DFT results

r²SCAN predicts that the (10-12) surface of Ba3Zr2TiO9 [P-3m1] (ending in half a plane of O over Ba3Zr2TiO3) has an outer atoms move out from slab middle (O) of -0.35 Å.
r²SCAN predicts that Sc6AsTe3Se2 [C2/m, No. 12] has a states at the Fermi level per eV per atom of its element (Sc 3d) of 0.87, a states at the Fermi level per eV per atom of its element (As 4s) of 0.004, a states at the Fermi level per eV per atom of its element (As 4p) of 0.031, a states at the Fermi level per eV per atom of its element (Te 5s) of 0.004, a states at the Fermi level per eV per atom of its element (Te 5p) of 0.065 and a states at the Fermi level per eV per atom of its element (Se 4p) of 0.033.
r²SCAN predicts that LiRu2B2 [P4/mbm] has an electrons per atom (filled shells, Ru 4d) of 7.3, a band centre from the Fermi level (filled shells, Ru 4d) of -3.56 eV, an electrons per atom (filled shells, B 2p) of 2.4 and a band centre from the Fermi level (filled shells, B 2p) of -5.08 eV.
r²SCAN predicts that Cu2SiS3 [Cmc21] (remark: signs depend on the cell's orientation) has a second-harmonic coefficient (d31) of -8.63 pm/V, a second-harmonic coefficient (d33) of -1.11 pm/V and a second-harmonic coefficient (d32) of -0.63 pm/V.